DFT results

r2SCAN predicts that Heusler InFeCo2 (Fm-3m) has a cell volume (16 atoms) of 209.8 Å³.
PBEsol predicts that rock-salt tantalum monocarbide (Fm-3m) has a unit-cell volume of 87.46 Å³ and a number of formula units Z of 4.
r2SCAN+U predicts that Cr4OF11 (P2) has a volume of the conventional unit cell of 182.9 Å³ and a number of atoms in the cell of 16.
PBEsol predicts that Ni2TiO4 (nickel orthotitanate) (Fd-3m) has a conventional cell volume (56 atoms) of 565.0 Å³.
r2SCAN predicts that Bi3Hf4Te (P-6m2) has a unit cell volume (Z = 1) of 210.2 Å³.
r2SCAN predicts that Ga2Co4CrSi (P4/mmm) has a unit cell volume (8 atoms) of 90.00 Å³.
PET-OMAD-S+D3(BJ) (machine-learned potential) predicts that Ga7Sb5As2 (R3m) has a cell volume V (hexagonal axes, Z = 3) of 1087 Å³.
EAM (force field) predicts that Cu5AgPt2 (Cmmm) has a volume of the conventional unit cell of 203.6 Å³, a number of formula units Z of 2 and a volume per atom of 12.73 Å³.
PBEsol predicts that Ca2Mg4SbBi3 (P3m1) has a cell volume (Z = 1) of 290.6 Å³.
r2SCAN predicts that SnLi2GeSeS3 (Cm) has a cell volume V (16 atoms) of 361.9 Å³.
r2SCAN gives CuNi2Co (P4/mmm) a volume of the conventional unit cell (Z = 1) of 43.04 Å³ and a volume per atom of 10.76 Å³.
PBE gives In2B2PSbAs2 (C2) a unit-cell volume of 333.6 Å³ and a number of formula units Z of 2.
GFN1-xTB (tight binding) gives zinc-blende aluminium phosphide a unit cell volume (8 atoms) of 172.0 Å³ and a volume per atom of 21.50 Å³.
rev-vdW-DF2 gives VMo3Se3Te5 (P3m1) a volume of the conventional unit cell of 281.0 Å³ and a number of atoms in the cell of 12.
PBEsol predicts that Co2MoNb (Cmmm) has a cell volume of 104.0 Å³ and a number of atoms in the cell of 8.
PBEsol predicts that ZnCd2S2Te (Imm2) has a unit-cell volume of 307.6 Å³ and a number of atoms in the cell of 12.
HSEsol predicts that sulvanite-type copper niobium sulfide has a unit cell volume (Z = 1) of 163.8 Å³ and a volume per atom of 20.47 Å³.
PBEsol predicts that ZnLuCa (I4mm) has a volume of the conventional unit cell of 154.4 Å³, a number of atoms in the cell of 6 and a volume per atom of 25.73 Å³.
PBEsol gives VTa4Si (Amm2) a unit cell volume (Z = 2) of 193.9 Å³.
PET-OMAD-S (machine-learned potential) gives SnSi3O8 (P2/m) a unit cell volume of 106.4 Å³, a number of formula units Z of 1 and a volume per atom of 8.867 Å³.
r2SCAN gives SrLaPt2P2 (P-3m1) a unit cell volume of 129.7 Å³ and a number of formula units Z of 1.
r2SCAN-L predicts that VNbLi2S4 (P-6m2) has a conventional cell volume of 120.7 Å³, a number of atoms in the cell of 8 and a volume per atom of 15.08 Å³.
PBEsol gives 2H-calcium digermanide a cell volume (6 atoms) of 138.7 Å³.
r2SCAN+D3(BJ)-ATM predicts that ZnCd2Mg3Te6 (P3m1) has a conventional cell volume of 395.2 Å³ and a number of atoms in the cell of 12.
MACE-MPA-0 (machine-learned potential) predicts that CdHgBeS3 (Imm2) has a conventional cell volume of 262.9 Å³ and a number of formula units Z of 2.
SevenNet-l3i5 (machine-learned potential) gives InIrSr (Pnma) a conventional cell volume of 293.0 Å³, a number of atoms in the cell of 12 and a volume per atom of 24.42 Å³.
r2SCAN predicts that Zr2YLi2N4 (R-3m) has a unit cell volume (hexagonal axes) of 309.7 Å³ and a number of atoms in the cell of 27.
SevenNet-l3i5 (machine-learned potential) gives Sc2SbBi (P63/mmc) a unit-cell volume of 212.2 Å³ and a number of formula units Z of 2.
r2SCAN+rVV10 predicts that Li2Sn2BrCl5 (P1) has a unit cell volume of 249.0 Å³ and a number of atoms in the cell of 10.
r2SCAN predicts that Co6TiHfSc4 (I4/mmm) (remark: doubtful) has a unit cell volume of 364.6 Å³, a number of atoms in the cell of 24 and a volume per atom of 15.19 Å³.
r2SCAN predicts that antifluorite Li2S (Fm-3m) has a unit cell volume of 184.3 Å³ and a number of formula units Z of 4.
PBE predicts that AlAgRuTi (F-43m) has a conventional cell volume (16 atoms) of 245.4 Å³.